{"compound": "V3Si2O8", "space_group": "Pc", "method": "r2SCAN+U", "volume [Å³/atom]": 10.1}
{"compound": "KCaBiI6", "space_group": "P312", "method": "MACE-MPA-0 (machine-learned potential)", "volume [Å³/atom]": 49.2}
{"compound": "AlPbO3", "space_group": "P-31m", "system": "+1% axial strain in the [11-20] direction", "method": "PET-OMat-S (machine-learned potential)", "volume [Å³/atom]": 15.7}
{"compound": "NaYTiNbO6", "space_group": "P21", "method": "r2SCAN+rVV10", "volume [Å³/atom]": 11.5}
{"compound": "HfZrN2Se", "space_group": "C2/m", "method": "DFT (PBEsol)", "volume [Å³/atom]": 14.8}
{"compound": "Hg2TeSe", "space_group": "P-4m2", "method": "PET-OMat-S (machine-learned potential)", "volume [Å³/atom]": 33.9}
{"compound": "BaCa3O4", "space_group": "Cmmm", "system": "P = 4.5 GPa", "method": "DFT-LDA", "volume [Å³/atom]": 14.4}